Within r²SCAN, KBe₂(BO₃)F₂ (space group No. 155) is found to have a crystal density of 2.44 g/cm^3, a decomposition energy (negative if stable) of -26 meV/atom and a cohesion energy of 5.81 eV/atom. As measured, KBe2(BO3)F2 (R32) has a density of 2.4 g/cm³ (single crystal).